formula & space group & theory & result \\
\hline
C5H9CuNO5 & P-1, No. 2 & r2SCAN+rVV10 & electron effective mass along a 9.6 m_0 \\
ZrSr2Li2S5 & C2/m, No. 12 & r2SCAN & electron effective mass along b 0.27 m_0; electron effective mass m_e* at 12° from a 1.1 m_0; m_e* at 12° from the ab-plane normal 3.0 m_0 \\
TaOBr2 & C2/m, No. 12 & r2SCAN+rVV10 & electron effective mass along b 0.42 m_0; electron effective mass along a direction 7° from [001] 1.2 m_0; electron effective mass at 7° from the normal to the bc plane 5.5 m_0 \\
C17H16HgO2S2 & P21, No. 4 & r2SCAN+rVV10 & electron effective mass along b 2.4 m_0; electron effective mass at 6° from the normal to the bc plane 11 m_0; electron effective mass along a direction 6° from [001] 48 m_0 \\
Fe2TlS3 & P21/m, No. 11 & r2SCAN & electron effective mass along b 6.1 m_0; m_e* (10° from [101]) 8.7 m_0; m_e* (10° from [10−1]) 20 m_0 \\
PuSrTl2Se4 & P2/m, No. 10 & r2SCAN+rVV10 & m_e* (2° from [10−1]) 6.2 m_0; electron effective mass along b 38 m_0; m_e* (5° from [101]) 39 m_0 \\
RaPbS2O8 & Pmc21, No. 26 & r2SCAN & electron effective mass along a 0.65 m_0; m_e* along c 0.78 m_0; electron effective mass along b 6.2 m_0 \\
HgAgF4 & I4/mcm, No. 140 & r2SCAN & m_e* in the ab plane 12 m_0; m_e* along c 21 m_0 \\
AgY2LiSe4 & P2/m, No. 10 & r2SCAN & electron effective mass along b 0.53 m_0; m_e* at 8° from the ab-plane normal 0.67 m_0; electron effective mass m_e* at 8° from a 0.85 m_0 \\
Mn2O(PO4) & Pnnm & r2SCAN+U & m_e* along c 2.6 m_0; electron effective mass along a 4.3 m_0; electron effective mass along b 35 m_0 \\
AuNa5Cl4 & I4/mmm, No. 139 & r2SCAN+rVV10 & m_e* in the ab plane 0.32 m_0 \\
MgNi2O3 & Immm & r2SCAN+U & electron effective mass along b 1.5 m_0; electron effective mass along a 3.4 m_0; m_e* along c 4.0 m_0 \\
Sn3As2Te2S4 & R-3m, No. 166 & r2SCAN+rVV10 & m_e* in the ab plane 0.25 m_0; m_e* along c 0.14 m_0 \\
V2FeS4 & P1, No. 1 & r2SCAN & effective electron mass along a direction 23° from [010] 1.7 m_0; m_e* (11° from [1−11]) 5.0 m_0; electron effective mass at 21° from the normal to the bc plane 11 m_0 \\
PbNpBr6 & R-3 & r2SCAN+rVV10 & m_e* in the ab plane 4.6 m_0; m_e* along c 3.6 m_0 \\
FrPH & P1, No. 1 & r2SCAN+rVV10 & electron effective mass m_e* at 4° from a 0.39 m_0; m_e* (12° from [01−1]) 0.45 m_0; m_e* (12° from [1−1−1]) 0.66 m_0 \\
Cr2Se2BrCl & Pmm2 & r2SCAN+rVV10 & electron effective mass along b 0.21 m_0; electron effective mass along a 8.2 m_0; m_e* along c 12 m_0 \\
wurtz-stannite MnCu2SiSe4 & - & r2SCAN & m_e* along c 0.55 m_0; electron effective mass along a 0.56 m_0; electron effective mass along b 1.5 m_0 \\
Ti4CaO8 & C2/m, No. 12 & r2SCAN+U & electron effective mass along b 1.2 m_0; electron effective mass m_e* at 6° from a 2.4 m_0; m_e* at 6° from the ab-plane normal 4.6 m_0 \\
PtSrO3 & P63mc, No. 186 & r2SCAN & m_e* in the ab plane 5.0 m_0; m_e* along c 1.4 m_0 \\
CsLiCd3O4 & Cm & r2SCAN & electron effective mass at 9° from the normal to the bc plane 0.26 m_0; electron effective mass along b 0.28 m_0; electron effective mass along a direction 9° from [001] 0.33 m_0 \\
VInHgCl6 & C2, No. 5 & r2SCAN+U+rVV10 & electron effective mass along b 7.5 m_0; electron effective mass at 6° from the normal to the bc plane 19 m_0 \\
GdErAg2S4 & Cmm2 & r2SCAN & electron effective mass along a 0.48 m_0; m_e* along c 0.54 m_0; electron effective mass along b 0.87 m_0 \\
Mn2VO5H & Pnma, No. 62 & r2SCAN+U & m_e* along c 9.8 m_0; electron effective mass along b 11 m_0; electron effective mass along a 14 m_0 \\
stillwellite-type BaBAsO5 & - & r2SCAN & m_e* in the ab plane 0.51 m_0; m_e* along c 0.65 m_0 \\
HoCe3Na4S8 & R-3m, No. 166 & r2SCAN & m_e* in the ab plane 1.3 m_0; m_e* along c 1.2 m_0 \\
Bi2CaSr2 & Ibam, No. 72 & r2SCAN+rVV10 & m_e* along c 0.12 m_0; electron effective mass along a 0.13 m_0; electron effective mass along b 0.28 m_0 \\
Ca2GeSe4 & Ama2 & r2SCAN+rVV10 & m_e* along c 0.39 m_0; electron effective mass along a 0.46 m_0; electron effective mass along b 0.55 m_0 \\
BiSnF7 & P21/c & r2SCAN & electron effective mass along b 0.74 m_0; electron effective mass m_e* at 20° from a 0.91 m_0; m_e* at 20° from the ab-plane normal 2.3 m_0 \\
C18H14Cl2N2O2 & P-1, No. 2 & r2SCAN+rVV10 & electron effective mass m_e* at 8° from a 5.6 m_0; electron effective mass m* along a direction tilted 3° from the reciprocal axis b* 10 m_0; electron effective mass along a direction 19° from [001] 22 m_0 \\
MnYBaS4 & P-1, No. 2 & r2SCAN & electron effective mass at 2° from the normal to the bc plane 0.69 m_0; effective electron mass along a direction 7° from [010] 4.8 m_0; m_e* at 7° from the ab-plane normal 12 m_0 \\
Sr2(BO3)Br & P-3m1 & r2SCAN & m_e* in the ab plane 0.46 m_0; m_e* along c 0.64 m_0 \\